Computed values

Within r2SCAN, wurtzite-derived Mg$_2$N$_3$Sb (remark: doubtful: two programs disagree under PBEsol) is found to have a formation energy of -0.53 eV/atom.
Fm-3m Ar(111) on C2221 Y3TaO7(110) was studied in r2SCAN+rVV10, where its work of separation equals 0.188 J/m², its shortest distance across equals 3.14 Å and its interface dipole equals -0.626 eV.
Hf$_6$RhSb$_2$ in P$\bar{6}$2m, #189 was studied in r2SCAN, where its electron phonon coupling lambda equals 0.38, its three lowest branches share of lambda equals 29 %, its superconducting temperature equals 0.15 K, its superconducting temperature anisotropic equals 0.17 K, its superconducting temperature by McMillan's formula equals 0.17 K and its superconducting temperature by Allen and Dynes formula equals 0.18 K.
Fe7Co2 in P-3m1 was studied in r2SCAN, where its unscreened plasma energy of free electrons equals 6.05 eV, its least unscreened plasma energy over polarisations equals 5.91 eV, its lowest plasmon equals 7.04 eV, its plasmonic quality −ε1/ε2 at 633 nm equals 0.08, its sunlight absorbed by an opaque piece equals 38 % and its daylight through a 10 nm film equals 22 %.
CaCoGeNiSi in P4mm, #99 was studied in PBEsol, where its density of states within about 0.4 eV of the Fermi level equals 0.593 states/eV per atom.
Within r2SCAN, HfPtRh$_2$ in P4/mmm, #123 is found to have a unscreened plasma energy of free electrons of 5.56 eV, a lowest plasmon of 22.76 eV, a sunlight absorbed by an opaque piece of 43 %, a daylight through a 10 nm film of 28 %, a width of hyperbolic range of 0.00 eV and a mean interband ε2 from 800 to 2500 nm of 30.
Within r2SCAN+rVV10, Cl$_5$NaPa in C2/c, #15 is found to have a computed least direct gap of 1.16 eV and a computed band gap with spin-orbit coupling of 0.88 eV.
Within r2SCAN+rVV10, MgIn2Te4 in I-4 is found to have a hole mass (in the ab plane) of 0.72 m_e and a hole mass (along c) of 0.78 m_e.
Within r2SCAN, Ge$_4$LaRh$_6$ in P$\bar{6}$m2, #187 is found to have a plasma frequency of 3.15 eV, a rms Fermi velocity of 4.18 ×10⁵ m/s, a resistivity times mean free path of 22.5 ×10⁻¹⁶ Ω m², a lowest plasma frequency of 2.92 eV, a highest plasma frequency of 3.56 eV and a resistivity times mean free path along best axis of 18.3 ×10⁻¹⁶ Ω m².
Fe$_2$InY in Pmma, #51 was studied in r2SCAN, where its magnetic moment equals 1.13 μB/atom.
LuTe in P4/nmm, #129 was studied in OFR2, where its density of states within about 0.2 eV of the Fermi level equals 0.501 states/eV per atom and its mean Fermi velocity equals 5.206 10⁵ m/s.
Within MACE-MPA-0 (machine-learned potential), Ir$_5$V in P4/mmm, #123 is found to have a shear modulus (Hill average) of 172.8 GPa, a Young's modulus (Hill average) of 446.5 GPa, an elastic constant C11 of 646.3 GPa, an elastic constant C12 of 200.6 GPa, an elastic constant C13 of 248.2 GPa and an elastic constant C33 of 535.0 GPa.
PdTi in Pmma, #51 (in the unit cell of TiAg) was studied in EAM (force field) (remark: without LO-TO splitting), where its highest zone-center phonon equals 221 cm-1.
half-Heusler FeTeTi was studied in PBEsol, where its volume equals 16.5 Å³/atom.
Within r2SCAN, Ag$_4$Al$_3$Ca$_2$Zn in P$\bar{4}$m2, #115 is found to have a unscreened plasma energy of free electrons of 6.12 eV, a least unscreened plasma energy over polarisations of 5.68 eV, a lowest plasmon of 9.64 eV, a plasmonic quality −ε1/ε2 at 633 nm of 1.6, a sunlight absorbed by an opaque piece of 22 % and a daylight through a 10 nm film of 38 %.
Within r2SCAN+D4, TeS2 in C2 (+1.2% biaxial strain in the (100) plane) is found to have a volume of 27.7 Å³/atom.
Within r2SCAN with HSE06 band edges, the point defect V$_\text{Zn}$ in Al$_2$O$_4$Zn spinel in Fd$\bar{3}$m, #227 is found to have a zero phonon line (electron capture at charge -1) of 3.55 eV, a relaxation energy (electron capture at charge -1) of 1.24 eV, a mean phonon energy (electron capture at charge -1) of 79 meV, a lower bound on the Huang Rhys factor (electron capture at charge -1) of 15.8, a classical barrier to nonradiative capture (electron capture at charge -1) of 1.07 eV and an emission peak if radiative (electron capture at charge -1) of 2.31 eV.
Ag$_2$AuBa$_2$ in Amm2, #38 was studied in r2SCAN, where its unscreened plasma energy of free electrons equals 3.23 eV, its least unscreened plasma energy over polarisations equals 3.01 eV, its lowest plasmon equals 7.69 eV, its plasmonic quality −ε1/ε2 at 633 nm equals 0.73, its sunlight absorbed by an opaque piece equals 43 % and its daylight through a 10 nm film equals 50 %.
AgCuGeHgSe$_4$ in I$\bar{4}$, #82 was studied in r2SCAN + SOC (remark: The undoped crystal's own electrons and holes change the coefficient by 10 μV/K or more up to 10¹⁹ per cm³ at 300 K, up to 10²⁰ at 600 K and up to 10²⁰ at 900 K, and the second set's often at heavier doping and lower temperature too. Those values, of which some even have their sign reversed, hang on the gap, and on giving electrons and holes the same relaxation time. r2SCAN can close a real gap), where its undoped carriers of each sign (300 K) equals 2.2e+18 per cm³, its undoped carriers of each sign (600 K) equals 8.6e+18 per cm³ and its undoped carriers of each sign (900 K) equals 2.4e+19 per cm³.
Within r2SCAN, Mg$_3$Pt$_2$Sn in Pmc2$_1$, #26 is found to have an absorption of a small sphere in water (400 to 700 nm) of 21 μm²/μm³ and an absorption of a small sphere in water (700 to 1350 nm) of 3.3 μm²/μm³.
Within r2SCAN, Ru$_5$TaV$_4$ in P4/mmm, #123 is found to have a mean interband ε2 from 800 to 2500 nm of 43.
Within r2SCAN+rVV10, Cl$_6$NaPb$_2$Tl in R3, #146 is found to have an energy above hull of 72 meV/atom, a cohesive energy of 3.25 eV/atom, a density of 4.64 g/cm³ and a formation energy with spin-orbit coupling of -1.410 eV/atom.
TiW$_6$ in R$\bar{3}$m, #166 was studied in HSE06, where its lowest optical phonon at the zone centre (negative if imaginary) equals 139.8 cm⁻¹.
The (110) surface of Ba$_4$Bi$_2$O in I4mm, #107 was studied in r2SCAN, where its surface energy equals 0.46 J/m2.